We ran PBEsol+DMFT on Nb$_2$SiC (P6$_3$/mmc, No. 194) and found that its electronic heat capacity coefficient γ is 3.228 mJ/(mol K²).